Task: estimate the r2SCAN result for KCOF3 (P21/c).
Answer: V_zz at the K nucleus -1.32 ×10²¹ V/m², EFG asymmetry (K) 0.20, K quadrupolar coupling magnitude 1.93 MHz, max. NQR freq. (K) 0.970 MHz, V_zz at the C nucleus -2.94 ×10²¹ V/m² and EFG asymmetry (C) 0.06

Task: estimate the r²SCAN+U result for gillespite (BaFeO₁₀Si₄).
Answer: V_zz at the Ba nucleus -1.73 ×10²¹ V/m², EFG asymmetry (Ba) 0.00, Ba quadrupolar coupling magnitude 9.90 MHz, max. NQR freq. (Ba) 4.95 MHz, V_zz at the Fe nucleus 1.02 ×10²¹ V/m² and EFG asymmetry (Fe) 0.00

Q: What does r2SCAN give for Hf3Fe2Zn3 (P-62m)?
A: The V_zz at the Zn nucleus is 4.66 ×10²¹ V/m², the EFG asymmetry (Zn) is 0.86, the Zn quadrupolar coupling magnitude is 13.7 MHz and the max. NQR freq. (Zn) is 3.72 MHz.

Task: estimate the r²SCAN+rVV10 result for La5AsTe5 (C2/m).
Answer: V_zz at the As nucleus 3.66 ×10²¹ V/m², EFG asymmetry (As) 0.09, As quadrupolar coupling magnitude 27.5 MHz and max. NQR freq. (As) 13.8 MHz

Q: What does r2SCAN give for tetragonal AgSc₂Zr₂ (I4/mmm)?
A: The V_zz at the Sc nucleus is -0.57 ×10²¹ V/m², the EFG asymmetry (Sc) is 0.00, the Sc quadrupolar coupling magnitude is 3.01 MHz, the max. NQR freq. (Sc) is 0.644 MHz, the V_zz at the Zr nucleus is 0.21 ×10²¹ V/m² and the EFG asymmetry (Zr) is 0.00.

Q: What does r2SCAN give for tetragonal Mn₂NiPd₅ (I4/mmm)?
A: The V_zz at the Mn nucleus is 0.51 ×10²¹ V/m², the EFG asymmetry (Mn) is 0.79, the Mn quadrupolar coupling magnitude is 4.05 MHz, the max. NQR freq. (Mn) is 1.11 MHz, the V_zz at the Ni nucleus is 4.03 ×10²¹ V/m² and the EFG asymmetry (Ni) is 0.00.

Task: estimate the r²SCAN+rVV10 result for C12H12CdCl2N2 (C2/c).
Answer: V_zz at the Cl nucleus -6.49 ×10²¹ V/m², EFG asymmetry (Cl) 0.67, Cl quadrupolar coupling magnitude 12.8 MHz and max. NQR freq. (Cl) 6.87 MHz

Q: What does r²SCAN+rVV10 give for InSeS (P21/c)?
A: The V_zz at the S nucleus is -8.02 ×10²¹ V/m², the EFG asymmetry (S) is 0.38, the S quadrupolar coupling magnitude is 13.5 MHz and the max. NQR freq. (S) is 6.88 MHz.